Simulation summary

We ran r²SCAN on rhombohedral ZrMn₂ (R3̄m, #166) and found that its electric field gradient (EFG) Vzz at zirconium nuclei is -2.93 ×10²¹ V/m², its zirconium electric field gradient (EFG) asymmetry parameter is 0.00, its Zr quadrupolar coupling constant CQ (absolute value) is 12.5 MHz and its maximum zirconium nuclear quadrupole resonance (NQR) frequency is 3.74 MHz.

We ran r²SCAN on rhombohedral Ti₃Ru₄Si (R3̄m, #166) and found that its stiffness coefficient c11 is 416 GPa, its stiffness coefficient c12 is 157 GPa, its stiffness coefficient c13 is 169 GPa, its stiffness coefficient c33 is 397 GPa, its stiffness coefficient c44 is 149 GPa and its stiffness coefficient c14 is 24.4 GPa.

When Ni9Ga2S2 (I-4m2) is calculated with r²SCAN, the magnetic moment per atom is 0.05 μ_B/atom.

When Co on Zn's site in CuZn2AlTe4 (I-42m) (in the growth that favours it most) is calculated with r²SCAN+rVV10 with HSE06 band edges, the E_f(q = 0, EF = E_VBM) is 0.33 eV, the E_f(q = -1, EF = E_VBM) is 1.62 eV and the E_f(q = -2, EF = E_VBM) is 4.44 eV.